Simulation summary

Formula; Symmetry; System; Functional; Remark; Result
Cl6Os; No. 162; -; HSE06; -; computed electronic band gap 0.00 eV
AuPSe2Y4; No. 10; -; r2SCAN; -; "PDOS(EF) of yttrium 4d orbitals per eV per atom of Y 0.74; PDOS(EF) of gold 5d orbitals per eV per atom of Au 0.048; PDOS(EF) of phosphorus 3p orbitals per eV per atom of P 0.085; PDOS(EF) of selenium 4p orbitals per eV per atom of Se 0.084"
Sr4Ni3Sb; Pmm2; -; PBEsol; without LO-TO splitting; ω_max(Γ) 268 1/cm
Be2PbS3; No. 164; -; LDA; doubtful: it includes the strain energy of another functional's geometry; formation enthalpy -0.54 eV per atom
BaSrS2O8; R-3; at 15 GPa; HSE06; -; volumetric strain -18.49 %
NaVOF4·H2O; Pna21; -; r2SCAN; -; "Vzz at the Na nucleus 0.184 ×10²¹ V/m²; ηQ(Na) 0.56; Na quadrupolar coupling constant CQ (absolute value) 0.463 MHz; max. NQR freq. (Na) 0.243 MHz; Vzz at the V nucleus -1.80 ×10²¹ V/m²; ηQ(V) 0.23"
ordered Zr0.25Ti0.75AuAl; No. 12; -; EAM (force field); doubtful: it relaxed to a cell whose proportions differ from the given one's by over 8%; V/N 18.4 A^3/atom
LaMgPt2Al2; P-3m1; -; r2SCAN; -; "elastic stiffness constant C11 185 GPa; elastic stiffness constant C12 92.0 GPa; elastic stiffness constant C13 69.8 GPa; elastic stiffness constant C33 123 GPa; elastic stiffness constant C44 19.4 GPa; elastic stiffness constant C14 5.0 GPa"
BaPd5Ge3; Cmcm; -; r²SCAN with the coupling to phonons; -; electronic specific heat coefficient γ calculated with r2SCAN 11.84 mJ/(mol K²)
CoO6Sr2Ta; No. 225; Ti(Ta), at the chemical potential limit most favorable to the defect; r²SCAN with HSE06 band edges; further charges may be stable; formation energy for EF in the middle of the band gap 0.24 eV
Al3MgPt; No. 62; -; r2SCAN; -; V/N 17.7 A^3/atom
Ba2Bi3Pt4Sb; No. 115; -; r²SCAN+rVV10; -; V/N 25.6 A^3/atom